Calculated properties

With r2SCAN+rVV10, we obtain for a-Si0.323B0.452N0.226:H (7 at.% H, 2.657 g/cm3) (remark: a learned potential made the glass; this method failed its lab check; its conductivities tend to be low) a κ_AF(100 K) of 0.447 W/(m K), a κ_AF(150 K) of 0.687 W/(m K), a κ_AF(200 K) of 0.858 W/(m K), a κ_AF(250 K) of 0.979 W/(m K), a κ_AF(400 K) of 1.17 W/(m K) and a κ_AF(500 K) of 1.23 W/(m K).
Calculations on a-Si23.1Ca15.4O61.5 with r2SCAN+rVV10 (remark: a learned potential made the glass; this method failed its lab check; its conductivities tend to be low) yield a κ_AF(600 K) of 0.961 W/(m K).
Calculations on amorphous Hf37Al33Sc30 oxide with r2SCAN+rVV10 (remark: a learned potential made the glass; this method failed its lab check; its conductivities tend to be low) yield a κ_AF(600 K) of 1.14 W/(m K).
Calculations on amorphous As28Ga12Ge11Se49 with r2SCAN+rVV10 (remark: a learned potential made the glass; this method failed its lab check; its conductivities tend to be low) yield a κ_AF(100 K) of 0.159 W/(m K), a κ_AF(150 K) of 0.171 W/(m K), a κ_AF(200 K) of 0.176 W/(m K), a κ_AF(250 K) of 0.179 W/(m K), a κ_AF(400 K) of 0.182 W/(m K) and a κ_AF(500 K) of 0.183 W/(m K).
Calculations on a-Sc13.6Al13.2Hf11O62.2 with r2SCAN+rVV10 (remark: a learned potential made the glass; this method failed its lab check; its conductivities tend to be low) yield a κ_AF(600 K) of 1.22 W/(m K).